Simulation summary

r²SCAN gives Hf2ZrCo [P4/mmm] an interband ε2 (3 eV) of 15 and an interband ε2 (5 eV) of 9.7.

r²SCAN gives Al3 Hf2 Si2 [C2/m, No. 12] an interband ε2 (0.5 eV) of 82, an interband ε2 (0.75 eV) of 55, an interband ε2 (1 eV) of 37, an interband ε2 (1.25 eV) of 31, an interband ε2 (1.5 eV) of 25 and an interband ε2 (2 eV) of 23.

r²SCAN gives Ga1 Pd8 Sn2 [Immm, No. 71] an interband ε2 (3 eV) of 9.0 and an interband ε2 (5 eV) of 5.9.

r²SCAN predicts that AgGa3Al12 [P4/mmm] has an interband ε2 (0.5 eV) of 310, an interband ε2 (0.75 eV) of 130, an interband ε2 (1 eV) of 74, an interband ε2 (1.25 eV) of 45, an interband ε2 (1.5 eV) of 32 and an interband ε2 (2 eV) of 13.

r²SCAN gives Pd4 Pt1 Ti1 [C2/m, No. 12] an interband ε2 (0.5 eV) of 88, an interband ε2 (0.75 eV) of 72, an interband ε2 (1 eV) of 52, an interband ε2 (1.25 eV) of 41, an interband ε2 (1.5 eV) of 34 and an interband ε2 (2 eV) of 35.

r2SCAN+rVV10 gives Sr2IrBiN [P4/mmm] an interband ε2 (3 eV) of 8.0 and an interband ε2 (5 eV) of 5.9.

r²SCAN gives La6Sn2CN [Fm-3m] an interband ε2 (0.5 eV) of 1.5, an interband ε2 (0.75 eV) of 22, an interband ε2 (1 eV) of 30, an interband ε2 (1.25 eV) of 13, an interband ε2 (1.5 eV) of 7.6 and an interband ε2 (2 eV) of 13.

r²SCAN gives Mg3 Rh4 Th1 [R3̄m, No. 166] an interband ε2 (3 eV) of 15 and an interband ε2 (5 eV) of 7.7.

r²SCAN gives Au4GaSn [C2/m] an interband ε2 (0.5 eV) of 63, an interband ε2 (0.75 eV) of 49, an interband ε2 (1 eV) of 28, an interband ε2 (1.25 eV) of 19, an interband ε2 (1.5 eV) of 16 and an interband ε2 (2 eV) of 15.

r²SCAN predicts that Al1 Nb4 Ta5 [C2/m, No. 12] has an interband ε2 (0.5 eV) of 138, an interband ε2 (0.75 eV) of 93, an interband ε2 (1 eV) of 71, an interband ε2 (1.25 eV) of 50, an interband ε2 (1.5 eV) of 38 and an interband ε2 (2 eV) of 20.

r²SCAN gives Hf1 In5 Mg4 [P4/mmm, No. 123] an interband ε2 (3 eV) of 16 and an interband ε2 (5 eV) of 2.6.

r²SCAN predicts that Al4 Ni2 Sc5 [Pbam, No. 55] has an interband ε2 (3 eV) of 14 and an interband ε2 (5 eV) of 7.7.

r2SCAN+rVV10 predicts that As6 Hf1 Sc2 Sr3 [C2/m, No. 12] has an interband ε2 (0.5 eV) of 11, an interband ε2 (0.75 eV) of 20, an interband ε2 (1 eV) of 10, an interband ε2 (1.25 eV) of 8.2, an interband ε2 (1.5 eV) of 11 and an interband ε2 (2 eV) of 8.9.

r²SCAN predicts that Nb2 Sb1 Zr1 [Cmcm, No. 63] has an interband ε2 (3 eV) of 16 and an interband ε2 (5 eV) of 11.

r²SCAN gives Al7 Zr6 [R3̄m, No. 166] an interband ε2 (3 eV) of 16 and an interband ε2 (5 eV) of 11.

r2SCAN+rVV10 gives La4AsSe3 [Cmmm] an interband ε2 (0.5 eV) of 7.2, an interband ε2 (0.75 eV) of 1.8, an interband ε2 (1 eV) of 1.2, an interband ε2 (1.25 eV) of 0.93, an interband ε2 (1.5 eV) of 1.1 and an interband ε2 (2 eV) of 1.7.

r²SCAN gives Nb2Mo3 [I4/mmm] an interband ε2 (3 eV) of 20 and an interband ε2 (5 eV) of 20.

r²SCAN gives In1 Mg1 Sr1 [P4/nmm, No. 129] an interband ε2 (0.5 eV) of 25, an interband ε2 (0.75 eV) of 19, an interband ε2 (1 eV) of 13, an interband ε2 (1.25 eV) of 12, an interband ε2 (1.5 eV) of 21 and an interband ε2 (2 eV) of 21.

r²SCAN predicts that N8 Ti7 Zr1 [Fm3̄m, No. 225] has an interband ε2 (0.5 eV) of 33, an interband ε2 (0.75 eV) of 9.5, an interband ε2 (1 eV) of 5.0, an interband ε2 (1.25 eV) of 3.8, an interband ε2 (1.5 eV) of 2.1 and an interband ε2 (2 eV) of 1.6.

r²SCAN predicts that Ba1 In1 Sr2 [Immm, No. 71] has an interband ε2 (3 eV) of 5.4 and an interband ε2 (5 eV) of 2.6.

r²SCAN gives ScMg3Zr3 [P63/m] an interband ε2 (3 eV) of 15 and an interband ε2 (5 eV) of 4.3.

r2SCAN+rVV10 gives Ba1 La4 Se5 [C2/m, No. 12] an interband ε2 (3 eV) of 1.1 and an interband ε2 (5 eV) of 7.8.

r²SCAN gives Mn3 Ru4 V1 [Pmmm, No. 47] an interband ε2 (0.5 eV) of 78, an interband ε2 (0.75 eV) of 45, an interband ε2 (1 eV) of 39, an interband ε2 (1.25 eV) of 35, an interband ε2 (1.5 eV) of 35 and an interband ε2 (2 eV) of 35.

r²SCAN gives Ge7 La3 Ru2 [Cmmm, No. 65] an interband ε2 (0.5 eV) of 68, an interband ε2 (0.75 eV) of 44, an interband ε2 (1 eV) of 36, an interband ε2 (1.25 eV) of 25, an interband ε2 (1.5 eV) of 23 and an interband ε2 (2 eV) of 18.

r²SCAN predicts that Pd6 Sb1 Sr2 [C2/m, No. 12] has an interband ε2 (3 eV) of 9.5 and an interband ε2 (5 eV) of 5.3.

r²SCAN gives Co1 Ga1 In1 La2 [P4/mmm, No. 123] an interband ε2 (3 eV) of 10 and an interband ε2 (5 eV) of 7.9.

r²SCAN gives Co1 Fe3 [P4/nmm, No. 129] an interband ε2 (3 eV) of 17 and an interband ε2 (5 eV) of 5.6.

r²SCAN predicts that Au2 La8 Pt1 [C2/m, No. 12] has an interband ε2 (3 eV) of 7.6 and an interband ε2 (5 eV) of 6.3.

r²SCAN gives hexagonal ZrP [P63/mmc] an interband ε2 (3 eV) of 9.9 and an interband ε2 (5 eV) of 9.4.

r²SCAN predicts that Al2 Ca3 Pd7 [R3̄m, No. 166] has an interband ε2 (0.5 eV) of 79, an interband ε2 (0.75 eV) of 71, an interband ε2 (1 eV) of 36, an interband ε2 (1.25 eV) of 29, an interband ε2 (1.5 eV) of 22 and an interband ε2 (2 eV) of 14.

r²SCAN predicts that In3 Pd4 Zr1 [P4/mmm, No. 123] has an interband ε2 (3 eV) of 16 and an interband ε2 (5 eV) of 7.7.

r²SCAN gives Ca1 In4 Rh1 [Pmma, No. 51] an interband ε2 (0.5 eV) of 36, an interband ε2 (0.75 eV) of 22, an interband ε2 (1 eV) of 21, an interband ε2 (1.25 eV) of 25, an interband ε2 (1.5 eV) of 43 and an interband ε2 (2 eV) of 34.